Calculated properties

Task: estimate the r2SCAN+rVV10 result for Ag5InCl12 (space group P-1).
Answer: principal component of the electric field gradient at the indium site 7.33 ×10²¹ V/m², (Vxx − Vyy)/Vzz at the In site 0.10, absolute value of the nuclear quadrupole coupling constant of indium 137 MHz and highest ν_NQR(In) 22.8 MHz